{"compound": "Cu₂ZnAl", "space_group": "P4/mmm, #123", "method": "DFT (r2SCAN)", "energy above the convex hull [meV/atom]": 10, "cohesive energy [eV atom⁻¹]": 3.39, "total DOS at the Fermi energy [per eV per atom]": 0.18, "unenhanced Sommerfeld coefficient γ [mJ/(mol K²)]": 1.68, "crystallographic density D_x [g/cm3]": 7.21}